Calculated properties

## orthorhombic MnInF3 [#40]
r2SCAN+U results
magnitude of C_Q(In): 232 MHz
highest ν_NQR(In): 37.8 MHz

## monoclinic NH4La(SO4)2 (ammonium lanthanum sulfate) [#11]
r²SCAN results
magnitude of C_Q(La): 58.9 MHz
highest ν_NQR(La): 12.0 MHz

## monoclinic BaRu2O8 [#12]
r²SCAN results
magnitude of C_Q(Ru): 75.4 MHz
highest ν_NQR(Ru): 21.5 MHz

## trigonal TiVGaC [#164]
r²SCAN results
magnitude of C_Q(V): 0.347 MHz
highest ν_NQR(V): 0.074 MHz
main component V_zz of the EFG tensor at Ga: -14.3 ×10²¹ V/m²
Ga quadrupolar asymmetry parameter η_Q: 0.00
magnitude of C_Q(Ga): 59.1 MHz
highest ν_NQR(Ga): 29.6 MHz

## hexagonal ScRhGa [#189]
r²SCAN results
magnitude of C_Q(Ga): 7.69 MHz
highest ν_NQR(Ga): 4.19 MHz

## monoclinic CuGaI2Br2 [#5]
r2SCAN+rVV10 results
magnitude of C_Q(Ga): 3.90 MHz
highest ν_NQR(Ga): 1.95 MHz
main component V_zz of the EFG tensor at I: 54.4 ×10²¹ V/m²
I quadrupolar asymmetry parameter η_Q: 0.62
magnitude of C_Q(I): 906 MHz
highest ν_NQR(I): 255 MHz

## hexagonal Ca2Cu2SbP [#187]
r²SCAN results
magnitude of C_Q(Sb): 58.3 MHz
highest ν_NQR(Sb): 17.5 MHz
main component V_zz of the EFG tensor at P: -3.85 ×10²¹ V/m²
P quadrupolar asymmetry parameter η_Q: 0.00

## monoclinic HgBrCl [#11]
r2SCAN+rVV10 results
magnitude of C_Q(Cl): 34.8 MHz
highest ν_NQR(Cl): 17.4 MHz

## orthorhombic SrPd2Ag2Al [#65]
r²SCAN results
magnitude of C_Q(Pd): 130 MHz
highest ν_NQR(Pd): 35.8 MHz
main component V_zz of the EFG tensor at Ag: -11.0 ×10²¹ V/m²
Ag quadrupolar asymmetry parameter η_Q: 0.05
main component V_zz of the EFG tensor at Al: -2.28 ×10²¹ V/m²
Al quadrupolar asymmetry parameter η_Q: 0.95

## monoclinic CsK3Zn2Sn2 [#6]
r²SCAN results
magnitude of C_Q(Zn): 38.2 MHz
highest ν_NQR(Zn): 11.3 MHz

## KCuMnSe3 [P21/m]
r²SCAN results
magnitude of C_Q(Cu): 10.8 MHz
highest ν_NQR(Cu): 5.88 MHz
main component V_zz of the EFG tensor at Mn: 0.57 ×10²¹ V/m²
Mn quadrupolar asymmetry parameter η_Q: 0.34
magnitude of C_Q(Mn): 4.53 MHz
highest ν_NQR(Mn): 1.33 MHz

## monoclinic LaAcCuSe4 [#11]
r2SCAN+rVV10 results
magnitude of C_Q(Cu): 20.6 MHz
highest ν_NQR(Cu): 11.3 MHz
main component V_zz of the EFG tensor at Ac: 7.64 ×10²¹ V/m²
Ac quadrupolar asymmetry parameter η_Q: 0.42

## CaLa2O2 [I4/mmm]
r2SCAN+rVV10 results
magnitude of C_Q(La): 21.2 MHz
highest ν_NQR(La): 4.54 MHz
main component V_zz of the EFG tensor at O: 0.35 ×10²¹ V/m²
O quadrupolar asymmetry parameter η_Q: 0.00
magnitude of C_Q(O): 0.216 MHz
highest ν_NQR(O): 0.065 MHz

## monoclinic Ho4O4(BO3)Cl [#14]
r²SCAN results
magnitude of C_Q(Cl): 6.76 MHz
highest ν_NQR(Cl): 3.43 MHz

## rhombohedral SrGa3(BO3)4 [#155]
r²SCAN results
magnitude of C_Q(Ga): 13.9 MHz
highest ν_NQR(Ga): 6.97 MHz

## tetragonal SrMgZnGa2 [#119]
r²SCAN results
magnitude of C_Q(Mg): 3.23 MHz
highest ν_NQR(Mg): 0.970 MHz
main component V_zz of the EFG tensor at Zn: -0.50 ×10²¹ V/m²
Zn quadrupolar asymmetry parameter η_Q: 0.00
magnitude of C_Q(Zn): 1.48 MHz
highest ν_NQR(Zn): 0.443 MHz